Calculated properties

Compound & Symmetry & Theory & Remark & Energy of formation [eV/atom] & measured \\
\hline
hexagonal PaCF & P6$_3$mc & r2SCAN & - & -1.98 & - \\
trigonal Ca$_4$CoO$_5$ & P3m1 & r2SCAN & - & -2.75 & - \\
trigonal ThNi$_5$H & P3m1 & r2SCAN & - & -0.30 & - \\
Sr2CaIrO6 & P21/c & r2SCAN & - & -2.37 & - \\
orthorhombic KOsWO$_6$ & Ima2 & r²SCAN+rVV10 & - & -1.89 & - \\
CrTiOCl7 & Fmm2 & PBE & - & -1.39 & - \\
monoclinic BaPd$_2$As$_2$ & C2/m & r²SCAN+rVV10 & - & -0.84 & - \\
hexagonal Mn$_3$Fe$_9$B$_2$P$_4$ & P$\bar{6}$2m & PBE & - & -0.43 & - \\
trigonal LaNiI & P$\bar{3}$m1 & r²SCAN+rVV10 & - & -0.96 & - \\
tetragonal Pt$_2$CuAg & P4/mmm & optB88-vdW & doubtful: it includes the strain energy of another functional's geometry & 0.02 & - \\
hexagonal BaZnOS & P6$_3$mc & r2SCAN & - & -1.99 & - \\
orthorhombic Y(OH)$_3$ & Pmn2$_1$ & r²SCAN+rVV10 & - & -2.11 & Y(OH)3 (P63/m): formation enthalpy = -339.5 kcal/mol, or -2.103 eV/atom (298 K) \\
tetragonal ordered Zr$_{0.5}$Ti$_{0.5}$NbN$_2$ & I$\bar{4}$m2 & PBE & doubtful: it includes the strain energy of another functional's geometry & -1.30 & - \\
tetragonal Th$_2$NbO$_5$ & I4/m & r2SCAN & - & -3.56 & - \\
tetragonal CsYSCl$_2$ & P4/mmm & r²SCAN+rVV10 & - & -2.41 & - \\
BaTa2O3(AsO4)2 & R-3c & r2SCAN & - & -2.45 & - \\
orthorhombic Ta$_3$BN & Cmcm & r²SCAN+rVV10 & - & -0.97 & - \\
hexagonal AgCu$_2$Sn & P$\bar{6}$m2 & PET-OMat-S (machine-learned potential) & - & 0.16 & - \\
AgSnBr3 & R3c & r²SCAN+rVV10 & - & -0.64 & - \\
trigonal MgFe$_2$SnS$_6$ & P$\bar{3}$m1 & r2SCAN & - & -0.69 & - \\
A15 V3Pt & Pm-3n & SevenNet-0 (machine-learned potential) & - & -0.44 & - \\
orthorhombic CsInSe$_2$ & Immm & r²SCANh & - & -1.13 & - \\
YIn2 & P6/mmm & r2SCAN & - & -0.54 & - \\
PrPd2O4 & I41/a & PBE & - & -1.53 & - \\
tetragonal Li$_2$Mn$_4$Se$_5$ & I$\bar{4}$ & r²SCAN+rVV10 & - & -1.02 & - \\
orthorhombic KNb$_3$O$_8$ & Pmmn & r²SCAN+rVV10 & - & -2.87 & - \\
cubic CdSe & Fm$\bar{3}$m & r2SCAN & - & -0.66 & CdSe (α, P63mc): formation enthalpy = -146.2 kJ/mol (298.15 K, vapour pressure) \\
rhombohedral Ta$_3$W$_3$Al$_2$ & R32 & PBE & - & -0.11 & - \\
hexagonal Ti$_2$Cd$_3$C & P6$_3$/mmc & r2SCAN & - & -0.45 & - \\
InSbO3 & R-3 & r2SCAN & - & -1.59 & - \\
trigonal LiBe$_2$AlO$_4$ & P$\bar{3}$m1 & r2SCAN & - & -2.94 & - \\
monoclinic FeAlTa$_2$O$_8$ & P2/m & r²SCAN+U & - & -2.90 & - \\